Simulation summary

Compound & Symmetry & Functional & Calculated minimum direct band gap [eV] \\
\hline
ZnPbBe$_{2}$Te$_{4}$ & P3m1, no. 156 & hybrid DFT (HSE06) & 1.649 \\
Cd2Si2P3Sb & C2 & HISS & 1.743 \\